Computed values

crystal	space group	method	result
triclinic AlCa10NbO50Si10Ti8	P-1	r2SCAN meta-GGA	energy above the ground-state hull 2 meV per atom; cohesive energy (E_coh) 6.52 eV/atom; density ρ 3.58 g/cc
orthorhombic BaV2O6·H2O	P2_12_12_1	SCAN	average volume per atom 13.4 Å³/atom